formula	symmetry	functional	result
tetragonal Ba₄Sb₂F	I4/mmm	r2SCAN+rVV10	DOS at EF with SOC 0.73 per eV per atom
tetragonal Ti₈Sn	I4/mmm	DFT-r2SCAN	DOS at EF with SOC 1.08 per eV per atom
FeRh2Ir5	I4/mmm	DFT-r2SCAN	DOS at EF with SOC 0.90 per eV per atom; E_coh with spin-orbit coupling 5.95 eV atom⁻¹
tetragonal WPd₂Au	P4/mmm	DFT-r2SCAN	DOS at EF with SOC 0.49 per eV per atom
monoclinic Hf₄Cr₂In₅	P2/m	DFT-r2SCAN	DOS at EF with SOC 0.37 per eV per atom
tetragonal Zr₂IrGa₈	P4/mmm	DFT-r2SCAN	DOS at EF with SOC 0.35 per eV per atom
tetragonal FePt₉Al₂	P4/mmm	DFT-r2SCAN	DOS at EF with SOC 0.66 per eV per atom; E_coh with spin-orbit coupling 5.40 eV atom⁻¹
Sc2AuGa2	P4/mbm	DFT-r2SCAN	DOS at EF with SOC 0.50 per eV per atom
monoclinic ZnNiMnTe₃	P2₁/m	r2SCAN+rVV10	DOS at EF with SOC 0.35 per eV per atom
monoclinic Ba₆BiI₅	C2/m	r2SCAN+rVV10	DOS at EF with SOC 0.54 per eV per atom
orthorhombic TiW₂	Fmmm	DFT-r2SCAN	DOS at EF with SOC 0.85 per eV per atom; E_coh with spin-orbit coupling 6.61 eV atom⁻¹
monoclinic AuNpI₆	C2/m	r2SCAN+rVV10	DOS at EF with SOC 0.25 per eV per atom
tetragonal FeSn₄	P4/mmm	DFT-r2SCAN	DOS at EF with SOC 0.35 per eV per atom
orthorhombic CaPtZn₂Si	Imm2	DFT-r2SCAN	DOS at EF with SOC 0.42 per eV per atom; E_coh with spin-orbit coupling 3.55 eV atom⁻¹
tetragonal LaPdPtSi₂	P4/nmm	DFT-r2SCAN	DOS at EF with SOC 0.47 per eV per atom
Ba2Rh3Bi5	Ibam	r2SCAN+rVV10	DOS at EF with SOC 0.44 per eV per atom